DFT results

Q: What does DFT-r2SCAN give for YCu3 (Pmmn)?
A: The interband part of Im ε(ω) at a photon energy of 0.5 eV is 74, the interband part of Im ε(ω) at a photon energy of 0.75 eV is 66, the interband part of Im ε(ω) at a photon energy of 1 eV is 42, the interband part of Im ε(ω) at a photon energy of 1.25 eV is 29, the interband part of Im ε(ω) at a photon energy of 1.5 eV is 21 and the interband part of Im ε(ω) at a photon energy of 2 eV is 10.